Calculated properties

iron aluminum nitride FeAlN2 in P-4m2 by r²SCAN => share of the positive part of the expansion at 300 K that modes with a negative Grüneisen parameter cancel, by r2SCAN 25 %
Be2SiO4 in I-4 by r²SCAN => share of the positive part of the expansion at 300 K that modes with a negative Grüneisen parameter cancel, by r2SCAN 1 %, mean linear thermal expansion at 300 K in the full quasi-harmonic approximation by r2SCAN 4.2 10⁻⁶/K [measured: Be2SiO4 (phenacite, R-3): linear thermal expansion coefficient 6.4 10⁻⁶/K]